First-principles data

Cd2ScSbO6 (R3) / HSE06 hybrid DFT / calculated band gap Eg 3.33 eV
VPS3 (vanadium phosphorus trisulfide) (C2/m) / HSE06+D3 / calculated band gap Eg 2.77 eV
MgTe (magnesium telluride) (P63mc) / revPBE+D3 / calculated band gap Eg 2.64 eV [experiment: MgTe (phase not stated): band gap 3.49 eV]
ZrMoC (I41md) / optB88-vdW / calculated band gap Eg 0.00 eV
ZnSnP2 (zinc tin phosphide) (I-42d), same cell size and shape as ZnSnAs2 / DFT (PBEsol) / calculated band gap Eg 0.25 eV [experiment: unstrained ZnSnP2 (chalcopyrite, I-42d): band gap 1.45 eV]
PbC4O4 (C2/m) / r²SCAN+rVV10 / calculated band gap Eg 2.18 eV
KLuTe2 (P63/mmc) / r²SCAN+rVV10 / calculated band gap Eg 1.65 eV
TlAlF4 (thallium tetrafluoroaluminate) (C2/c) / HSE06 hybrid DFT / calculated band gap Eg 5.50 eV
GeSnO2 (P4mm) / rev-vdW-DF2 / calculated band gap Eg 0.77 eV
LaAgTi2O6 (R32) / HSE06 hybrid DFT / calculated band gap Eg 3.00 eV
MgCr2O7 (I41) / DFT (PBE) / calculated band gap Eg 2.68 eV
Pt3BrCl5 (P21) / r²SCAN+rVV10 / calculated band gap Eg 1.05 eV
Tl2CuAlS3 (Cm) / HSE06 hybrid DFT / calculated band gap Eg 1.26 eV
SrSe (strontium selenide) (Fm-3m), same cell size and shape as SrS / HSE03 / calculated band gap Eg 2.50 eV [experiment: unstrained SrSe (NaCl structure, Fm-3m): band gap 3.81 eV (2 K, indirect, X-Gamma)]
Ag3Te4Cl (R3m) / HSE06 hybrid DFT / calculated band gap Eg 1.06 eV
B3 zinc oxide, 4 GPa / DFT (PBE) / calculated band gap Eg 0.72 eV [experiment: ZnO (zinc blende, F-43m) at ambient pressure: band gap 3.27 eV]